Computed values

formula & symmetry & functional & result \\
\hline
CaSnO$_{2}$ & R3m, #160 & PBE & cell volume (hexagonal axes) 209.5 Å³; number of atoms in the cell 12; volume per atom 17.46 Å³ \\
ZnS & P6222 & PBEsol & cell volume 104.2 Å³; number of formula units Z 3 \\
MgAg & R$\bar{3}$m, #166 & PET-OMat-S (machine-learned potential) & cell volume (hexagonal axes, Z = 3) 114.7 Å³ \\
cadmium gallate & I$\bar{4}$, #82 & AM05 & cell volume 202.8 Å³; number of atoms in the cell 14 \\
AgAuSnS$_{2}$Te & Cc, #9 & PET-OMAD-S+D3(BJ) (machine-learned potential) & cell volume 583.0 Å³; number of atoms in the cell 24 \\
CuPtTaO$_{6}$ & P4$_{2}$nm, #102 & r²SCAN+U & cell volume 196.4 Å³; number of atoms in the cell 18 \\
LaRuF7 & P212121 & r²SCAN+rVV10 & cell volume 437.0 Å³; number of formula units Z 4 \\
Nb$_{3}$W & Pm$\bar{3}$n, #223 & PBE & cell volume 143.1 Å³; number of formula units Z 2; volume per atom 17.89 Å³ \\
GaAl$_{3}$N$_{4}$ & P$\bar{4}$m2, #115 & PBEsol & cell volume 85.59 Å³; number of formula units Z 1 \\
LiLa$_{2}$BiI$_{6}$ & Cm, #8 & r²SCAN+D4 & cell volume (Z = 4) 1539 Å³ \\
MoCo & Pmma, #51 & PBEsol & cell volume 49.91 Å³; number of atoms in the cell 4 \\
Ag$_{2}$VI$_{3}$O$_{11}$ & Pbca, #61 & revPBE+D3 & cell volume 1953 Å³; number of atoms in the cell 136; volume per atom 14.36 Å³ \\
α-manganese arsenide & P6$_{3}$/mmc, #194 & r²SCAN & cell volume (Z = 2) 69.44 Å³; volume per atom 17.36 Å³ \\
HTT lanthanum cuprate & - & vdW-DF-cx & cell volume (14 atoms) 186.3 Å³ \\
WOI$_{4}$ & P$\bar{1}$, #2 & rVV10 & cell volume 188.3 Å³; number of atoms in the cell 6 \\
Ni$_{3}$Cu$_{3}$Sn$_{2}$ & Amm2, #38 & vdW-DF-cx & cell volume 211.6 Å³; number of atoms in the cell 16 \\
AgAuN$_{4}$Te$_{2}$ & P$\bar{1}$, #2 & HSE06+D3 & cell volume (8 atoms) 224.9 Å³; volume per atom 28.12 Å³ \\
InAl2P3 & P3m1 & GFN1-xTB (tight binding) & cell volume (6 atoms) 138.6 Å³ \\
Zr$_{3}$NiSb$_{7}$ & Pnma, #62 & r²SCAN & cell volume 1006 Å³; number of atoms in the cell 44; volume per atom 22.86 Å³ \\
GeSi2N4 & P21/m & PBEsol & cell volume 157.8 Å³; number of atoms in the cell 14 \\
LiCaZnO$_{2}$F & P3m1, #156 & HSE06 & cell volume 76.44 Å³; number of atoms in the cell 6 \\
Li$_{2}$TaNbO$_{6}$ & R$\bar{3}$, #148 & SevenNet-l3i5 (machine-learned potential) & cell volume (hexagonal axes, 30 atoms) 331.0 Å³ \\
Li$_{5}$TiB$_{4}$ & R$\bar{3}$m, #166 & r²SCAN & cell volume (hexagonal axes, Z = 3) 402.6 Å³ \\
double perovskite barium zinc tungstate & - & r²SCAN+D4 & cell volume (40 atoms) 532.8 Å³; volume per atom 13.32 Å³ \\